Simulation summary

| crystal | space group | functional | remark | result |
|---|---|---|---|---|
| Cu2MgO4 | P42/m | r2SCAN meta-GGA | - | cell volume (14 atoms) 163.7 Å³ |
| cristobalite-type BPO₄ | - | r2SCAN meta-GGA | - | cell volume 126.1 Å³; number of formula units Z 2; volume per atom 10.51 Å³ |
| Zr2Ti2MoCu | P4/mmm | r2SCAN meta-GGA | - | cell volume 106.4 Å³; number of formula units Z 1; volume per atom 17.73 Å³ |
| WAl | P3m1 | PET-OMAD-S (machine-learned potential) | - | cell volume (Z = 3) 93.18 Å³; volume per atom 15.53 Å³ |
| CrSBr | F-43m | r2SCAN+rVV10 | - | cell volume (Z = 16) 1056 Å³; volume per atom 21.99 Å³ |
| TiZrTe₄ | P2/m | r2SCAN+rVV10 | - | cell volume 174.7 Å³; number of formula units Z 1 |
| TiMnInC | P63mc | r2SCAN+rVV10 | - | cell volume 113.7 Å³; number of formula units Z 2 |
| Zr7PtSi8 | Cm | GGA-PBEsol | - | cell volume 548.2 Å³; number of atoms in the cell 32; volume per atom 17.13 Å³ |
| Ba₂AsCl | R3̄m | r2SCAN meta-GGA | - | cell volume (hexagonal axes) 441.6 Å³; number of formula units Z 3 |
| Fe₂LaGe₂ | I4/mmm | GGA-PBEsol | - | cell volume (Z = 2) 166.7 Å³ |
| Co4Ge3Sb6Te3 | R-3 | r2SCAN meta-GGA | - | cell volume (hexagonal axes) 2117 Å³; number of formula units Z 6 |
| Al₃Ga₂In₃P₈ | Cm | PET-OMat-S (machine-learned potential) | - | cell volume 729.2 Å³; number of formula units Z 2 |
| TiSi2-type TiGe₂ | - | r2SCAN meta-GGA | - | cell volume 379.9 Å³; number of atoms in the cell 24; volume per atom 15.83 Å³ |
| Al₅Pt₂Nb | I4/mmm | r2SCAN meta-GGA | - | cell volume (16 atoms) 244.9 Å³ |
| Ru₂BaP₂ | I4/mmm | MACE-MPA-0 (machine-learned potential) | - | cell volume 203.3 Å³; number of formula units Z 2 |
| CoSrOTe | Cmcm | MACE-MPA-0 (machine-learned potential) | doubtful: it relaxed to a cell whose proportions differ from the given one's by over 8% | cell volume 388.1 Å³; number of formula units Z 4 |
| α-quartz GeO2 | P3121 | DFT-LDA | - | cell volume (9 atoms) 116.5 Å³ |
| CuBiS | P1 | r2SCAN meta-GGA | - | cell volume (Z = 2) 143.4 Å³ |
| Mo₂WRb₂O₁₀ | P2₁2₁2₁ | r2SCAN meta-GGA | - | cell volume 957.0 Å³; number of formula units Z 4 |
| Al₇GaN₈ | Pm | PET-OMat-S (machine-learned potential) | - | cell volume 172.3 Å³; number of formula units Z 1; volume per atom 10.77 Å³ |
| theta-TaN | P-6m2 | GGA-PBEsol | - | cell volume 21.26 Å³; number of formula units Z 1 |
| rhombohedral NbKO₃ | - | SevenNet-0+D3(BJ) (machine-learned potential) | - | cell volume (hexagonal axes) 200.2 Å³; number of formula units Z 3; volume per atom 13.35 Å³ |
| ScCuSe₂ | P4/mmm | GGA-PBEsol | - | cell volume (Z = 1) 74.76 Å³; volume per atom 18.69 Å³ |
| farringtonite Mg₃P₂O₈ | P2₁/c | HSE06 hybrid DFT | - | cell volume (Z = 2) 319.8 Å³; volume per atom 12.30 Å³ |
| Ni₂CoTa | P4/mmm | r2SCAN+rVV10 | - | cell volume 47.02 Å³; number of atoms in the cell 4; volume per atom 11.76 Å³ |
| Zn₃Cu₇ | C2/m | r2SCAN meta-GGA | - | cell volume 240.4 Å³; number of atoms in the cell 20 |
| PbYPSe | P4/mmm | GGA-PBE | - | cell volume 104.1 Å³; number of atoms in the cell 4 |
| Li4Ce3Se8 | R-3m | r2SCAN+rVV10 | - | cell volume (hexagonal axes, 45 atoms) 1183 Å³ |
| TaRbOCl₄ | C2 | r2SCAN+rVV10 | - | cell volume 339.6 Å³; number of atoms in the cell 14 |
| CuCo | C2/m | MEAM (force field) | - | cell volume (8 atoms) 93.09 Å³ |
| InTe₂ | Pnnm | r2SCAN+rVV10 | - | cell volume 431.3 Å³; number of formula units Z 4; volume per atom 35.94 Å³ |
| Sn₆AuNi | R3̄ | SevenNet-0 (machine-learned potential) | - | cell volume (hexagonal axes, 24 atoms) 595.4 Å³ |